DFT results

Formula, Space group, Method, Result
PdAs2F12, P-1, r2SCAN+rVV10, shear modulus 10.0 GPa; Young's modulus 25.9 GPa; Poisson ratio 0.30; density 4.21 g/cm³; hydrostatic bulk modulus 19.0 GPa; universal anisotropy index 3.2
Cu2SrAs2, P4/nmm, DFT (r2SCAN), shear modulus 38.6 GPa; Young's modulus 100 GPa; Poisson ratio 0.30; density 6.51 g/cm³; hydrostatic bulk modulus 82.6 GPa; universal anisotropy index 0.35
Ni2MgO4, Cmcm, r2SCAN+U, shear modulus 88.0 GPa; Young's modulus 229 GPa; Poisson ratio 0.30; density 5.47 g/cm³; hydrostatic bulk modulus 191 GPa; universal anisotropy index 0.46
KLa2ThSb2Te2, R-3m, r2SCAN+rVV10, shear modulus 24 GPa; Young's modulus 61 GPa
BiBa6Sb2P, P21/c, r2SCAN+rVV10, shear modulus 9.0 GPa; Young's modulus 24.1 GPa; Poisson ratio 0.34; density 4.79 g/cm³; hydrostatic bulk modulus 24.0 GPa; universal anisotropy index 1.1
NiFeB2, Amm2, DFT (r2SCAN), shear modulus 155 GPa; Young's modulus 388 GPa; Poisson ratio 0.25; density 7.10 g/cm³; hydrostatic bulk modulus 260 GPa; universal anisotropy index 0.17
ordered Hf0.5Zr0.5N, R-3m, DFT (r2SCAN), shear modulus 161 GPa; Young's modulus 404 GPa; Poisson ratio 0.25; density 10.4 g/cm³; hydrostatic bulk modulus 270 GPa; universal anisotropy index 0.45
WMnIr2, P4/mmm, DFT (r2SCAN), shear modulus 174 GPa; Young's modulus 433 GPa; Poisson ratio 0.24; density 18.4 g/cm³; hydrostatic bulk modulus 281 GPa; universal anisotropy index 0.46
W2SmTlO8, C2/c, DFT (r2SCAN), shear modulus 45.5 GPa; Young's modulus 119 GPa; Poisson ratio 0.31; density 8.57 g/cm³; hydrostatic bulk modulus 101 GPa; universal anisotropy index 0.43
HgLa3O2, C2/m, DFT (r2SCAN), shear modulus 16 GPa; Young's modulus 43 GPa
ordered LaRuGe0.5Si0.5, P4mm, DFT (r2SCAN), shear modulus 38.6 GPa; Young's modulus 98.2 GPa; Poisson ratio 0.27; density 7.34 g/cm³; hydrostatic bulk modulus 62.7 GPa; universal anisotropy index 2.6
YZrSi2, Amm2, DFT (r2SCAN), shear modulus 77.7 GPa; Young's modulus 191 GPa; Poisson ratio 0.23; density 5.02 g/cm³; hydrostatic bulk modulus 116 GPa; universal anisotropy index 0.57